zinc-blende GaAs (F-43m) | r²SCAN+rVV10 | conventional cell volume 180.0 Å³ | number of atoms in the cell 8
RuTeSe (P2_13, no. 198) | DFT-r2SCAN | conventional cell volume (Z = 4) 239.5 Å³
Hf3WN4 (Cmmm, no. 65) | r²SCAN+rVV10 | conventional cell volume 177.2 Å³ | number of atoms in the cell 16
LaRuPbSi (P2_1/m, no. 11) | DFT-PBEsol | conventional cell volume 175.0 Å³ | number of atoms in the cell 8
KGdPo2 (R-3m, no. 166) | r²SCAN+rVV10 | conventional cell volume (hexagonal axes, 12 atoms) 454.7 Å³
P2S2Te (I4/mmm, no. 139) | r²SCAN-L | conventional cell volume 202.3 Å³ | number of formula units Z 2
W2Pt5Ge3Si5 (R3m, no. 160) | DFT-PBEsol | conventional cell volume (hexagonal axes) 688.5 Å³ | number of atoms in the cell 45
AuPd (I4_1/amd, no. 141) | TM | conventional cell volume 126.9 Å³ | number of formula units Z 4 | volume per atom 15.86 Å³